Calculated properties

Crystal, Symmetry, Functional, Result
AlTi3C4, "Pm-3m, cubic", r²SCAN, mean phonon frequency (Ti) 288 cm-1; mean phonon frequency (Al) 278 cm-1; mean phonon frequency (C) 560 cm-1
Cs3Al2As3, P21/m, r2SCAN+rVV10, volume 31 Å³/atom
MgVAs2O7, P21/c, r2SCAN+U, mean Bader basin volume (Mg) 5.1 Å³; mean Bader basin volume (V) 8.0 Å³; mean Bader basin volume (As) 11.2 Å³; mean Bader basin volume (O) 15.0 Å³
VCu2AuSe4, "P-42m, tetragonal", HSE, calculated smallest direct gap 1.783 eV